[r²SCAN+rVV10] Se2S (space group P21): percent change of axes for 1 percent of volume (a) = 0.52, percent change of axes for 1 percent of volume (b) = 0.46, percent change of axes for 1 percent of volume (c) = 0.02
[DFT-r2SCAN] tetragonal barium molybdate(VI): percent change of axes for 1 percent of volume (a) = 0.29, percent change of axes for 1 percent of volume (c) = 0.43
[DFT-r2SCAN] Sr2ScSbO6 (space group P21/c): percent change of axes for 1 percent of volume (a) = 0.31, percent change of axes for 1 percent of volume (b) = 0.35, percent change of axes for 1 percent of volume (c) = 0.33
[DFT-r2SCAN] MgB7 (space group Imma): percent change of axes for 1 percent of volume (a) = 0.27, percent change of axes for 1 percent of volume (b) = 0.40, percent change of axes for 1 percent of volume (c) = 0.33
[DFT-r2SCAN] Sr3Sc4O9 (space group R3): percent change of axes for 1 percent of volume (a) = 0.32, percent change of axes for 1 percent of volume (c) = 0.36
[DFT-r2SCAN] Co3Ga4 (space group R-3m): percent change of axes for 1 percent of volume (a) = 0.32, percent change of axes for 1 percent of volume (c) = 0.37
[DFT-r2SCAN] TaRu7 (space group P-6m2): percent change of axes for 1 percent of volume (a) = 0.35, percent change of axes for 1 percent of volume (c) = 0.30
[DFT-r2SCAN] BaHf2O5 (space group C2/m): percent change of axes for 1 percent of volume (a) = 0.33, percent change of axes for 1 percent of volume (b) = 0.15, percent change of axes for 1 percent of volume (c) = 0.48